r2SCAN run on Na2CuSbS3 (P21/c, monoclinic) finished: hull distance = 0.0 meV atom⁻¹, atomisation energy per atom = 3.32 eV per atom, mass density = 3.51 g/cm3, spin-orbit-corrected formation energy per atom = -0.822 eV per atom
r2SCAN+rVV10 run on In5AtBr4 (C2/m, monoclinic) finished: hull distance = 60 meV atom⁻¹, mass density = 5.42 g/cm3, spin-orbit-corrected formation energy per atom = -0.587 eV per atom
r2SCAN run on CaZnH4 (Cmcm) finished: hull distance = 15 meV atom⁻¹, atomisation energy per atom = 2.50 eV per atom, mass density = 2.50 g/cm3
r2SCAN run on CsZn4As3 (P4/mmm, tetragonal) finished: hull distance = 0.0 meV atom⁻¹, atomisation energy per atom = 2.30 eV per atom, mass density = 5.52 g/cm3